DFT results

- CeSc3Ru3 [R3m]: r2SCAN meta-GGA average interband dielectric loss factor ε″ over the 800–2500 nm band 29
- Sr2Cu3O5 [Cmmm]: r2SCAN meta-GGA T_ord (mean field) 437 K, Curie–Weiss θ -302 K, magnon bandwidth 494 meV, speed of the fastest magnons 200 km/s
- MgTi8O16 [P1]: r2SCAN+U linear pressure coefficient of E_g -37.3 meV/GPa, calculated band gap volume deformation potential 6.13 eV, calculated direct-gap volume deformation potential a_V 5.80 eV, d ln M/d ln V -0.35, bulk modulus 164 GPa
- Sr3Te2S [P-3m1]: r2SCAN and r2SCAN+rVV10 high-frequency relative permittivity 5.11, ε_ion 5.50, optical index n 2.26, double refraction 0.013, normal-incidence reflectance below the band gap 0.149, electronic contribution to the polarizability 27.7 Å³ per formula unit
- La2FeAl3 [P63/mmc]: r2SCAN meta-GGA V/N 21.6 Å^3/atom
- Ti5AlSb2 [I4/mcm]: r2SCAN meta-GGA 3d orbital population per Ti atom (occupied states) 3.0, centre of gravity of the occupied Ti 3d states with respect to the Fermi energy -1.40 eV, 3p orbital population per Al atom (occupied states) 2.6, centre of gravity of the occupied Al 3p states with respect to the Fermi energy -2.62 eV, 5s orbital population per Sb atom (occupied states) 1.5, centre of gravity of the occupied Sb 5s states with respect to the Fermi energy -10.45 eV
- Cr3Co5 [Cmmm]: r2SCAN meta-GGA 3d orbital population per Cr atom (occupied states) 5.1, centre of gravity of the occupied Cr 3d states with respect to the Fermi energy -2.33 eV, 3d orbital population per Co atom (occupied states) 7.8, centre of gravity of the occupied Co 3d states with respect to the Fermi energy -2.72 eV
- La6CoAg2N [P21/c]: r2SCAN meta-GGA E above hull 78 meV/atom, energy of cohesion 4.26 eV atom⁻¹, ρ 6.70 g/cm³